First-principles data

Calculations on TiNb3CN3 (space group Pm-3m, #221) with GGA-PBEsol yield a polycrystalline longitudinal sound velocity of 8.577 km/s, a shear sound speed (polycrystalline) of 4.837 km/s and a ΘD (elastic) of 734.3 K. Calculations on TiMnFe4 (space group F-43m, #216) with SevenNet-0 (machine-learned potential) yield a polycrystalline longitudinal sound velocity of 4.956 km/s, a shear sound speed (polycrystalline) of 2.742 km/s and a ΘD (elastic) of 392.7 K. With GGA-PBEsol, we obtain for HfTiGeSi3 (space group C2) a polycrystalline longitudinal sound velocity of 6.339 km/s, a shear sound speed (polycrystalline) of 3.854 km/s and a ΘD (elastic) of 511.6 K. Calculations on Ta3In (space group Pm-3n, #223) with MACE-MPA-0 (machine-learned potential) yield a polycrystalline longitudinal sound velocity of 3.350 km/s, a shear sound speed (polycrystalline) of 1.517 km/s and a ΘD (elastic) of 192.2 K. With GGA-PBEsol, we obtain for YScAg2S4 (space group Cmm2, #35) a polycrystalline longitudinal sound velocity of 4.937 km/s, a shear sound speed (polycrystalline) of 2.664 km/s and a ΘD (elastic) of 327.8 K. Calculations on ScHfRuCu (space group F-43m, #216) with MACE-MPA-0 (machine-learned potential) yield a polycrystalline longitudinal sound velocity of 4.575 km/s, a shear sound speed (polycrystalline) of 2.285 km/s and a ΘD (elastic) of 297.1 K. With GGA-PBEsol, we obtain for BaCaAu4Si4 (space group Cmmm, #65) a polycrystalline longitudinal sound velocity of 4.073 km/s, a shear sound speed (polycrystalline) of 2.101 km/s and a ΘD (elastic) of 259.7 K. With r²SCAN, we obtain for Ni3Cu (space group Pmmn, #59) a polycrystalline longitudinal sound velocity of 5.782 km/s, a shear sound speed (polycrystalline) of 2.925 km/s and a ΘD (elastic) of 442.5 K. Calculations on SrHfNbVO8 (space group Cm, #8) with HSE12s+SOC yield a polycrystalline longitudinal sound velocity of 4.632 km/s, a shear sound speed (polycrystalline) of 2.580 km/s and a ΘD (elastic) of 339.1 K.